Computed values

DFT-r2SCAN gives Ti$_{10}$GaSb$_5$ (space group I422, no. 97) a G-modulus of 63.9 GPa, a Young modulus of 164 GPa, a Poisson's ratio (μ) of 0.28, a ρ of 6.64 g/cm^3, a bulk modulus −V(∂P/∂V) of 124 GPa and a universal anisotropy index A^U of 0.31.
DFT-r2SCAN gives chalcopyrite NaPN$_2$ (remark: without LO-TO splitting) an ω$_{max}$(Γ) of 1110 cm⁻¹.